First-principles data

According to r²SCAN with HSE06 band edges, C on N's site in Ba2ZnN2 (I4/mmm) (in the growth that favours it most) has a defect formation energy at mid-gap of 3.46 eV.

According to r²SCAN+rVV10, amorphous Hf0.66Ta0.17Zr0.17O2.085 (remark: a learned potential made the glass) has a mean Born charge of Hf of 5.06 e, a mean Born charge of O of -2.49 e, a mean Born charge of Ta of 5.80 e and a mean Born charge of Zr of 5.16 e.

According to r²SCAN+rVV10, Tl3BiPu3Se8 (R-3m) has a per-atom electron population of the occupied Pu(6d) states of 2.2, a per-atom electron population of the occupied Pu(5f) states of 5.2, a band center ε_5f − E_F of occupied Pu states of -1.19 eV, a per-atom electron population of the occupied Se(4p) states of 4.4 and a band center ε_4p − E_F of occupied Se states of -2.45 eV.

According to DFT-r2SCAN, F_N in amorphous Si0.3636N0.1818O0.4545 (averaged over sites, E_F = E_VBM, relative to F2 and N2 molecules) (remark: the same calculation in HSE06 failed its lab check in oxides; a learned potential made the glass; a lower structure may be missing) has a formation energy of the +2 charge state of -2.14 eV, a formation energy of the +1 charge state of -0.78 eV, a formation energy of the 0 charge state of -0.41 eV and a formation energy of the -1 charge state of 3.38 eV.

According to DFT-r2SCAN, NiPt5Al2 (Pbam) has a magnetic polarization J of 0.14 T and a spin polarization P at the Fermi energy of -29 %.

At the r²SCAN+rVV10 shifted to the HSE06 gap level, Rb2CuAs (Cmcm) shows a computed absorption onset relative to the band gap of 0.50 eV, a direct absorption onset at α = 10 μm⁻¹ of 2.56 eV, an α_direct at λ = 589 nm of 0.61 per μm and a η_max of an ideal 0.5 μm thick solar cell (direct transitions only) of 17.9 %.

At the r²SCAN+rVV10 level, RbAg3Br4 (I-42m) shows a computed minimum direct energy gap of 1.48 eV.

At the r²SCAN with HSE06 band edges level, P on Si's site in Cu2HgSiTe2S2 (C2) (in the growth that favours it most) (remark: further charges may be stable) shows a ΔE_f(q = +1) with the Fermi energy at the VBM of 1.05 eV, a ΔE_f(q = 0) with the Fermi energy at the VBM of 2.02 eV and a ΔE_f(q = -1) with the Fermi energy at the VBM of 2.95 eV.

According to DFT-r2SCAN, Ti2Co3Ge (P63/mmc) has a per-atom electron population of the occupied Ge(4p) states of 3.3 and a band center ε_4p − E_F of occupied Ge states of -4.31 eV.

According to r²SCAN+U+rVV10, C5H12MnN2O9 (P-1) has a mean Bader charge on nitrogen atoms of -0.79 e, a mean Bader charge on hydrogen atoms of 0.59 e, a mean Bader charge on manganese atoms of 1.61 e, a mean Bader charge on carbon atoms of 0.88 e and a mean Bader charge on oxygen atoms of -1.28 e.

According to DFT-r2SCAN, NbVGe4 (C2/m) has an elastic stiffness constant C46 of -1.3 GPa.

At the DFT-r2SCAN level, Ba3Ag2In4 (C2/m) shows a distance between the nearest silver and indium atoms of 2.94 Å, a nearest-neighbour spacing d(In–In) of 3.01 Å, a distance between the nearest barium and indium atoms of 3.44 Å and a distance between the nearest barium and silver atoms of 3.49 Å.